Computed values

formula	space group	method	remark	result
Ca3MgSe4	Pm-3m	r²SCAN+rVV10	-	unit cell volume (8 atoms) 196.6 Å³
RuOsTiSi	F-43m	PBEsol	-	volume of the unit cell 211.7 Å³; number of formula units Z 4
Ag4CuAl5	P-6m2	EAM (force field)	doubtful: it relaxed to a cell whose proportions differ from the given one's by over 8%	conventional cell volume (10 atoms) 163.5 Å³
Si3AsP2Cl3	P31m	r²SCAN+rVV10	-	volume of the unit cell (9 atoms) 208.9 Å³
Al	-	LDA	-	conventional cell volume 63.45 Å³; number of atoms in the cell 4; volume per atom 15.86 Å³
CaZn4	I4/mmm	PBEsol	-	unit cell volume 180.8 Å³; number of atoms in the cell 10; volume per atom 18.07 Å³
Hg2Ir3Sc4	I4/mmm	r²SCAN	-	unit cell volume 329.2 Å³; number of formula units Z 2
Cu15Zn8GeS24	P3m1	r²SCAN	-	conventional cell volume (Z = 1) 870.7 Å³
C10H12S4	P-1	r²SCAN+rVV10	-	unit cell volume 273.5 Å³; number of atoms in the cell 26
RbTlSnBr4	I4mm	r²SCAN+rVV10	-	cell volume 545.7 Å³; number of atoms in the cell 14; volume per atom 38.98 Å³
AuRu2Sc3	P4/mmm	SCAN+rVV10	-	volume of the conventional unit cell 101.6 Å³; number of formula units Z 1
In2PtTe2Se2	P3m1	r²SCAN+rVV10	-	unit cell volume (7 atoms) 201.5 Å³
alpha-CsSO2F	Pnma	r²SCAN+rVV10	-	unit cell volume (Z = 4) 402.6 Å³
t-Se	-	r²SCAN+D3(BJ)	-	volume of the conventional unit cell 81.04 Å³; number of atoms in the cell 3
MgPb3Se4	I4/mmm	LAK	-	cell volume 464.8 Å³; number of formula units Z 2
TiZr3O8	I-42m	PET-MAD-S 1.6 (machine-learned potential)	-	conventional cell volume 265.6 Å³; number of formula units Z 2; volume per atom 11.07 Å³